Calculations on the (001) surface of WIr2 (space group Cmcm) with learned potential, on a structure that it relaxed and DFT didn't yield a MLIP adsorption energy E_ads of N at the MLIP-relaxed geometry of -0.99 eV, a MLIP adsorption energy E_ads of O at the MLIP-relaxed geometry of -0.38 eV and a nitrogen adsorption energy minus oxygen adsorption energy with structures relaxed and evaluated by a machine-learning potential of -0.61 eV.